{"formula": "monoclinic Zr4AsTe5", "sg": "C2/m", "xc": "derived from Eliashberg theory (on r2SCAN's linear response, with PBEsol's spin-orbit correction)", "thermodynamic critical field H_c at 0 K [mT]": 6}